DFT results

Formula; Space group; Theory; Remark; Result
Nb2ZrO7; No. 14; r2SCAN+rVV10; -; unit-cell volume (80 atoms) 977.6 Å³
BeLi2Cl4; No. 227; DFT (r2SCAN); -; "unit cell volume 987.3 Å³; number of formula units Z 8"
CoAuSn2; P-3m1; MACE-MPA-0 (machine-learned potential); -; "unit cell volume 79.33 Å³; number of atoms in the cell 4; volume per atom 19.83 Å³"
cubic Laves phase Pt2Gd; -; PET-OMat-S (machine-learned potential); -; conventional cell volume (Z = 8) 461.1 Å³
LiZrIrSn; F-43m; DFT (PBEsol); -; unit cell volume (Z = 4) 263.8 Å³
VHfSiGe; No. 25; MACE-MPA-0 (machine-learned potential); doubtful: it relaxed to a cell whose proportions differ from the given one's by over 8%; "unit cell volume 66.06 Å³; number of formula units Z 1"
L12 Rh3V; -; r2SCAN+D3(BJ); -; "unit cell volume 53.03 Å³; number of atoms in the cell 4"
AuLuSe2; No. 14; r2SCAN+rVV10; -; cell volume (16 atoms) 390.1 Å³
Nb2Hf2C3; No. 12; DFT (r2SCAN); -; unit cell volume (Z = 2) 187.4 Å³
AgCo2Nb; No. 221; DFT (PBEsol); -; "cell volume 216.0 Å³; number of formula units Z 4"
ferroelectric lithium metaniobate; No. 161; PET-MAD-S 1.6 (machine-learned potential); -; "cell volume (hexagonal axes) 315.9 Å³; number of formula units Z 6; volume per atom 10.53 Å³"
InBN2; No. 164; DFT (LDA); -; "cell volume 101.5 Å³; number of atoms in the cell 8"
NiBaLiGe; No. 11; DFT (PBE); -; "cell volume V (8 atoms) 187.0 Å³; volume per atom 23.38 Å³"
Pb2Ta5C3; No. 166; PET-OMAD-S (machine-learned potential); -; cell volume V (hexagonal axes, Z = 3) 448.6 Å³
silver(I) iodate; No. 29; optB86b-vdW; -; "unit cell volume 610.0 Å³; number of atoms in the cell 40"
PdAsPo; No. 198; r2SCAN+rVV10; -; "unit cell volume 267.8 Å³; number of atoms in the cell 12"
Ag4ScCaSrGe3; No. 24; DFT (r2SCAN); -; "cell volume 869.3 Å³; number of formula units Z 4"
fcc platinum; -; GFN1-xTB (tight binding); -; "cell volume 69.12 Å³; number of atoms in the cell 4"
Li4SiCPN3; Amm2; vdW-DF-cx; -; "unit cell volume 338.7 Å³; number of atoms in the cell 20; volume per atom 16.94 Å³"
IrNiMg; No. 63; DFT (PBEsol); -; "unit cell volume 341.8 Å³; number of atoms in the cell 24"
fct PtCo; -; PET-OMat-S (machine-learned potential); -; "unit cell volume (Z = 1) 26.89 Å³; volume per atom 13.44 Å³"
Mn3Li5O8; No. 12; r2SCAN+U+rVV10; -; "cell volume 269.1 Å³; number of formula units Z 2"
Zn11Ce; No. 141; DFT (r2SCAN); -; volume of the unit cell (48 atoms) 747.8 Å³
TiMo3; Fm-3m; AM05; -; "volume of the unit cell 242.3 Å³; number of atoms in the cell 16"